## ordered Sn₀.₂₅Si₀.₂₅Ge₀.₅ (#160), at 0.5 GPa
HSE06 hybrid DFT results
remark: doubtful
calculated lowest direct bandgap: 0.276 eV

## Be₁₂SiB₆ (#156), wavelength: 633, thickness: 10
PBEsol, from the optical spectrum results
intraband plasma energy ħω_p: 4.37 eV

## ZrPd₆Zn intermetallic (#123)
r2SCAN meta-GGA results
shear modulus: 56 GPa
Young's modulus: 152 GPa

## Ti₂PdCuGa₂ intermetallic (#187)
r2SCAN meta-GGA results
optical absorption per unit volume of a small spherical particle in water between 400 and 700 nm: 16 μm²/μm³
optical absorption per unit volume of a small spherical particle in water between 700 and 1350 nm: 4.3 μm²/μm³

## SnGeSTe (#160)
GGA-PBEsol results
formation energy from the elements: -0.26 eV atom⁻¹

## CaMg₂AsN (#123)
r2SCAN meta-GGA results
ab-plane effective electron mass: 0.17 m_e
electron m* (∥ c): 0.047 m_e

## GeBi2SeTe3 (R3m)
DFT-LDA results
lowest zone-center optical phonon frequency (negative if imaginary): 38.33 1/cm

## C₆H₁₁N₉O₁₀ (#4), O 1s core electrons
HSE06 hybrid DFT results
core-level binding energy referenced to the VBM: 529.88 eV

## CuZn8 (I4/mmm)
r2SCAN meta-GGA results
average Cu Bader charge: -0.17 e
average Zn Bader charge: 0.02 e

## Mo₂WRu₄Co intermetallic (#12), on the lattice of Nb2WRu4Co
r2SCAN meta-GGA results
⟨dNN⟩: 2.711 Å
mean Mo-site bond distance (CN = 12): 2.737 Å

## Hf2PTe (P63/mmc)
r2SCAN meta-GGA results
remark: metallic, and in good metals electrons carry most of the heat
Pugh ratio (K/G): 1.80
vl: 4.38 km/s
transverse sound velocity: 2.48 km/s
average speed of sound: 2.75 km/s
Debye temperature TD: 298 K
minimum phonon thermal conductivity: 0.68 W m⁻¹ K⁻¹

## MgZr2Ir5B2 (P4/mbm)
r2SCAN meta-GGA results
average volume per atom: 13.9 Å³/atom

## nickel gold nitride (Ni₃AuN) (#221)
r2SCAN meta-GGA results
unsigned on-site spin magnetic moment (Ni, w/ SOC): 0.21 μB
total spin magnetic moment with spin-orbit coupling: 0.69 μB per formula unit

## Y₂Ag₃GeTe₆ (#12)
r2SCAN+rVV10 results
average Ag Bader charge: 0.24 e
average Y Bader charge: 1.83 e
average Ge Bader charge: 0.48 e
average Te Bader charge: -0.81 e

## LaNi₂In intermetallic (#51)
PBEsol+DMFT results
calculated band gap Eg: 0.00 eV

## cubic perovskite BaRuO₃
time-dependent r2SCAN results
main peak position of the TDDFT energy-loss function: 28.6 eV

## CsMg4PAs2 (P4/mmm), +2% biaxial strain in the (100) plane, other dimensions held
HSE06 hybrid DFT results
remark: without LO-TO splitting
top zone-centre optical mode: 317 1/cm

## cesium silver titanium chloride (CsAgTiCl₆) (#149)
r2SCAN+rVV10 results
electric field gradient Vzz at Cs: -5.21 ×10²¹ V/m²
EFG asymmetry parameter η at the Cs site: 0.02
magnitude of CQ(Cs): 0.432 MHz
maximum cesium nuclear quadrupole resonance (NQR) frequency: 0.093 MHz
electric field gradient Vzz at Ag: 1.96 ×10²¹ V/m²
EFG asymmetry parameter η at the Ag site: 0.08

## lithium silver ruthenium hydride (LiAgRuH₆) (#187)
PET-OMat-S (machine-learned potential) results
formation energy from the elements: 0.15 eV atom⁻¹

## Co₄Pt₅Cu intermetallic (#123), +2% biaxial strain in the (001) plane
GAM results
DOS within ~0.2 eV of EF: 1.078 states/eV per atom
spin polarization near the Fermi level: -74.07 %
highest spin moment of any atom: 2.106 μB

## UOS (P213)
r2SCAN meta-GGA results
density-of-states mass of conduction electrons: 6.5 m_e
effective DOS Nc (T = 300 K): 4.2e+20 cm⁻³
energy distance to the next-lowest conduction band with the same spin orientation: 0.00 eV
energy offset to the CBM of the other spin channel: 0.81 eV
effective mass (holes): 7.5 m_e
effective hole mass for density of states calculations: 6.9 m_e

## tetragonal garnet CaGeO₃
r2SCAN meta-GGA results
strongest infrared line wavenumber: 647 1/cm
absolute infrared intensity of the most intense band: 477 km/mol
total IR intensity: 3279 km/mol
frequency of the highest polar LO mode: 819 1/cm

## MgRh₆Bi₄ intermetallic (#187)
r2SCAN meta-GGA results
free-carrier plasma energy without interband screening: 2.70 eV
minimum unscreened plasma energy over polarizations: 2.58 eV
position of the lowest plasmon resonance: 16.70 eV
absorptance averaged over the solar spectrum in the opaque limit: 46 %
luminous transmittance T_lum for a 10 nm thin film: 23 %
bandwidth of hyperbolic dispersion: 0.00 eV

## calcium potassium selenide (CaK₂Se₂) (#164)
GLLB-SC results
calculated lowest direct bandgap: 4.881 eV